First-principles data

Si2O3ClF (P3, No. 143)
functional: optB86b-vdW
total spin moment: 0.00 μB/formula unit

FeIr3Sn4 (R3, No. 146)
functional: DFT-PBE
remark: not the ground state
total spin moment: 1.34 μB/formula unit

Na2MgSnTe4 (C2, No. 5)
functional: r²SCAN+rVV10
total spin moment: 0.00 μB/formula unit

GdPdIn (P-62m, No. 189)
functional: DFT-PBEsol
total spin moment: 7.14 μB/formula unit

ZrRhGe (F-43m, No. 216)
functional: DFT (r2SCAN)
total spin moment: 0.00 μB/formula unit

AgAuF2 (C2/m)
functional: r²SCAN+rVV10
total spin moment: 0.00 μB/formula unit

Ca5Mg4Co2 (Pbam, No. 55)
functional: DFT-PBE
total spin moment: 0.00 μB/formula unit

nickelous bromide (I4_1/amd, No. 141)
functional: r²SCAN+rVV10
total spin moment: 0.00 μB/formula unit

TiMnIrNi (Pmmm, No. 47)
functional: PBEsol+SOC
remark: not the ground state
total spin moment: 3.54 μB/formula unit

CaY2O4 (Pnma)
functional: DFT (r2SCAN)
total spin moment: 0.00 μB/formula unit

PaSc2 (R-3m, No. 166)
functional: DFT (r2SCAN)
total spin moment: 0.00 μB/formula unit

sodium sulfhydrate (P4/nmm, No. 129)
functional: DFT-PBE
total spin moment: 0.00 μB/formula unit

Sb4As2Te3 (P3m1, No. 156)
functional: r²SCAN+rVV10
total spin moment: 0.00 μB/formula unit

Ca2In2O5 (Pnma, No. 62)
functional: DFT (r2SCAN)
total spin moment: 0.00 μB/formula unit

Chevrel-phase YbMo6S8
functional: DFT (r2SCAN)
remark: the magnetic order is undecided
total spin moment: 0.58 μB/formula unit

Be2B7N7Te2 (P3)
functional: DFT (r2SCAN)
total spin moment: 0.00 μB/formula unit

tetragonal CsPb2Br5 (I4/mcm)
functional: HSE06+D3
total spin moment: 0.00 μB/formula unit

LiMg3Be7BN8 (P3m1)
functional: hybrid DFT (HSE06)
total spin moment: 0.00 μB/formula unit

KZr2OTe2 (P4/mmm)
functional: r²SCAN+rVV10
total spin moment: 0.00 μB/formula unit

Zr2FeAl3 (R-3m, No. 166)
functional: AM05
total spin moment: 1.59 μB/formula unit

BiGaO2 (Ibam)
functional: r²SCAN+rVV10
total spin moment: 0.00 μB/formula unit

GdRu4Ge4Sb2 (I-42m, No. 121)
functional: DFT (r2SCAN)
total spin moment: 0.00 μB/formula unit

KLaAg6Sc3TaO12 (P312, No. 149)
functional: DFT (r2SCAN)
total spin moment: 0.00 μB/formula unit

Ca6MoO8 (Fm-3m, No. 225)
functional: r²SCAN+rVV10
total spin moment: 0.00 μB/formula unit